crystal	symmetry	method	result
GeNiTa	Pnma	GGA-PBEsol	unit cell volume (12 atoms) 165.9 Å³
SSe3Sn2	C2	GGA-PBEsol	unit cell volume 355.4 Å³; number of atoms in the cell 12
palladium (Pd)	-	GFN1-xTB (tight binding)	unit cell volume (4 atoms) 63.24 Å³
AgAuMo16	C2/m	PET-MAD-S 1.6 (machine-learned potential)	unit cell volume 578.0 Å³; number of formula units Z 2
AsHf2PRu2	P-6	SevenNet-0 (machine-learned potential)	unit cell volume 285.6 Å³; number of formula units Z 3
Hg6STe5	C222	PET-OMAD-S (machine-learned potential)	unit cell volume (Z = 2) 790.1 Å³
Ba3Br2N4Sr	P1	HSE06 hybrid DFT	unit cell volume (10 atoms) 240.9 Å³; volume per atom 24.09 Å³
Cu2Zn	C2/m	GGA-PBE	unit cell volume (12 atoms) 153.1 Å³; volume per atom 12.76 Å³